Computed values

According to r²SCAN + spin-orbit coupling, manganese(II) titanate (MnTiO3) [C2/m] has a magnetocrystalline anisotropy K of 0.23 MJ/m³ and a magneto-crystalline anisotropy energy E_MCA of 0.085 meV per magnetic atom.
At the r²SCAN + spin-orbit coupling level, CrRh2 [P63/mmc] shows a magnetocrystalline anisotropy K of 1.21 MJ/m³ and a magneto-crystalline anisotropy energy E_MCA of 0.30 meV per magnetic atom.
At the r²SCAN + spin-orbit coupling level, SrMnIn4 [Cmcm] shows a magnetocrystalline anisotropy K of 0.067 MJ/m³, a magneto-crystalline anisotropy energy E_MCA of 0.064 meV per magnetic atom and a total spin magnetisation (μ₀M_spin) of 0.28 T.
According to r²SCAN + spin-orbit coupling, CaCoTeO6 [C2] has a magnetocrystalline anisotropy K of 0.31 MJ/m³, a magneto-crystalline anisotropy energy E_MCA of 0.21 meV per magnetic atom and a total spin magnetisation (μ₀M_spin) of 0.11 T.
According to r²SCAN + spin-orbit coupling, Y3Mn2Fe7 [R-3m] has a magnetocrystalline anisotropy K of 0.51 MJ/m³, a magneto-crystalline anisotropy energy E_MCA of 0.070 meV per magnetic atom, a μ₀H_a of 0.99 T, a magnetic hardness parameter κ of 0.62, a theoretical limit of the magnetic energy product (BH)_max of 336 kJ/m³ and a total spin magnetisation (μ₀M_spin) of 1.30 T.
At the r²SCAN + spin-orbit coupling level, V2Rh3In [P4/mmm] shows a magnetocrystalline anisotropy K of 0.49 MJ/m³ and a magneto-crystalline anisotropy energy E_MCA of 0.13 meV per magnetic atom.
At the r²SCAN + spin-orbit coupling level, MnC2O4·2H2O [C2/c] shows a magnetocrystalline anisotropy K of 0.020 MJ/m³.
At the r²SCAN + spin-orbit coupling level, FeIr [Pm-3m] shows a magnetocrystalline anisotropy K of 0.0042 MJ/m³ and a magneto-crystalline anisotropy energy E_MCA of 0.0007 meV per magnetic atom.
According to r²SCAN + spin-orbit coupling, Na2BrF8 [C2/m] has a magnetocrystalline anisotropy K of 0.019 MJ/m³, a magneto-crystalline anisotropy energy E_MCA of 0.0089 meV per magnetic atom and a total spin magnetisation (μ₀M_spin) of 0.08 T.
At the r²SCAN + spin-orbit coupling level, WCo8 [I4/mmm] shows a magnetocrystalline anisotropy K of -3.35 MJ/m³, a magneto-crystalline anisotropy energy E_MCA of -0.27 meV per magnetic atom and a total spin magnetisation (μ₀M_spin) of 1.43 T.
According to r²SCAN + spin-orbit coupling, NbFe2Pt8 [C2/m] has a magnetocrystalline anisotropy K of 3.86 MJ/m³, a magneto-crystalline anisotropy energy E_MCA of 2.0 meV per magnetic atom, a μ₀H_a of 17 T, a magnetic hardness parameter κ of 3.85, a theoretical limit of the magnetic energy product (BH)_max of 65 kJ/m³ and a total spin magnetisation (μ₀M_spin) of 0.57 T.
According to r²SCAN + spin-orbit coupling, CaFeSn3 [I4mm] has a magnetocrystalline anisotropy K of -0.14 MJ/m³, a magneto-crystalline anisotropy energy E_MCA of -0.11 meV per magnetic atom and a total spin magnetisation (μ₀M_spin) of 0.17 T.
At the r²SCAN + spin-orbit coupling level, ordered Fe3Ga0.2Al0.8 [P4/mmm] shows a magnetocrystalline anisotropy K of 0.32 MJ/m³, a magneto-crystalline anisotropy energy E_MCA of 0.032 meV per magnetic atom, a μ₀H_a of 0.46 T, a magnetic hardness parameter κ of 0.36, a theoretical limit of the magnetic energy product (BH)_max of 469 kJ/m³ and a total spin magnetisation (μ₀M_spin) of 1.74 T.
According to r²SCAN + spin-orbit coupling, Tl3CaMn2Cl9 [P-3m1] has a magnetocrystalline anisotropy K of -0.0082 MJ/m³ and a magneto-crystalline anisotropy energy E_MCA of -0.010 meV per magnetic atom.
At the r²SCAN + spin-orbit coupling level, Li3Cr3GeO8 [R-3m] shows a magnetocrystalline anisotropy K of 0.21 MJ/m³ and a magneto-crystalline anisotropy energy E_MCA of 0.060 meV per magnetic atom.
According to r²SCAN + spin-orbit coupling, ScNi5 [P6/mmm] has a magnetocrystalline anisotropy K of 0.27 MJ/m³, a magneto-crystalline anisotropy energy E_MCA of 0.026 meV per magnetic atom, a μ₀H_a of 2.4 T, a magnetic hardness parameter κ of 2.07, a theoretical limit of the magnetic energy product (BH)_max of 16 kJ/m³ and a total spin magnetisation (μ₀M_spin) of 0.28 T.